DFT results

At the r²SCAN level, Zn2AgFe [#123] shows a unit cell volume (Z = 1) of 56.48 Å³. At the PBEsol level, MoW2Ge2Si4 [#8] shows a conventional cell volume (18 atoms) of 253.1 Å³. According to MACE-MPA-0 (machine-learned potential), PbSi [#156] has a unit cell volume of 162.7 Å³ and a number of formula units Z of 3. According to r²SCAN+U, Fe2(SeO3)3 [P63/m] has a volume of the unit cell (Z = 2) of 402.6 Å³. According to PBEsol, InF3 [#150] has a cell volume V of 212.1 Å³ and a number of formula units Z of 3. At the r²SCAN level, ZrAuZn [P63/mmc] shows a volume of the unit cell of 105.2 Å³, a number of atoms in the cell of 6 and a volume per atom of 17.54 Å³. According to PET-MAD-S 1.6 (machine-learned potential), NbTaZrN3 [#15] has a conventional cell volume (24 atoms) of 270.4 Å³. According to r²SCAN, Ni16Fe7B6 [#216] has a volume of the unit cell of 1139 Å³ and a number of atoms in the cell of 116. At the vdW-DF-C09 level, Cs2SCl6 [#225] shows a unit cell volume (Z = 4) of 955.1 Å³ and a volume per atom of 26.53 Å³. According to PBEsol, AlZn3Ag2 [#166] has a cell volume (hexagonal axes, 18 atoms) of 273.2 Å³. According to PBEsol, Fe10Ga5Si [Immm] has a unit-cell volume of 374.0 Å³, a number of atoms in the cell of 32 and a volume per atom of 11.69 Å³. According to PBEsol, Cd3Ni3Se4 [#6] has a conventional cell volume of 193.5 Å³ and a number of formula units Z of 1. At the PET-OMat-S (machine-learned potential) level, ZrWMo2Si8 [P4/mmm] shows a conventional cell volume (Z = 1) of 171.5 Å³ and a volume per atom of 14.29 Å³. At the vdW-DF-cx level, PtTe [R-3m] shows a volume of the conventional unit cell (hexagonal axes, 12 atoms) of 276.2 Å³. At the PBEsol level, SnPbCdSe3 [#156] shows a conventional cell volume (6 atoms) of 154.1 Å³. According to r²SCAN, Al2B3N3P2 [Cm] has a unit cell volume of 202.2 Å³ and a number of atoms in the cell of 20. According to HSE06+D3, NbSbO4 [Pna21] has a volume of the conventional unit cell of 314.2 Å³, a number of atoms in the cell of 24 and a volume per atom of 13.09 Å³. At the LDA level, Na2Se [I4/mmm] shows a unit cell volume (Z = 2) of 147.6 Å³. At the r²SCAN+D3(BJ) level, C6H2Br2N2O [#19] shows a unit cell volume (Z = 4) of 729.4 Å³ and a volume per atom of 14.03 Å³. According to r²SCAN, Lu6Se2S3 [#12] has a unit cell volume (Z = 2) of 479.4 Å³. At the PET-OMAD-S+D3(BJ) (machine-learned potential) level, CdI2-type NiO2 shows a unit cell volume of 29.32 Å³, a number of formula units Z of 1 and a volume per atom of 9.772 Å³. According to PBEsol, Al2AgCo [#225] has a volume of the unit cell of 216.1 Å³ and a number of formula units Z of 4. According to LDA, cinnabar-type HgO [#152] has a unit-cell volume (6 atoms) of 85.76 Å³ and a volume per atom of 14.29 Å³. According to SevenNet-l3i5 (machine-learned potential), ZrPbO3 [#99] has a volume of the unit cell of 76.01 Å³, a number of formula units Z of 1 and a volume per atom of 15.20 Å³. According to HSE06, RhPt8 [I4/mmm] has a volume of the unit cell of 269.2 Å³ and a number of formula units Z of 2. At the PBEsol level, Pb8Cd2SeS5Te4 [Cm] shows a unit cell volume (40 atoms) of 1100 Å³. At the r²SCAN+D4 level, ScTa2S6 [C2/m] shows a unit-cell volume of 377.1 Å³ and a number of atoms in the cell of 18. According to r²SCAN, SnRhBa [#194] has a unit-cell volume of 178.6 Å³ and a number of atoms in the cell of 6. According to r²SCAN, CuTlS [#129] has a unit-cell volume (Z = 2) of 127.9 Å³. At the PBEsol level, InCu2BiCo2 [#156] shows a volume of the unit cell of 91.03 Å³, a number of atoms in the cell of 6 and a volume per atom of 15.17 Å³. According to PBE, AlNiRuTi [#99] has a unit cell volume of 54.28 Å³ and a number of formula units Z of 1. At the PBEsol level, Al2Hf [#191] shows a unit cell volume of 51.79 Å³, a number of formula units Z of 1 and a volume per atom of 17.26 Å³.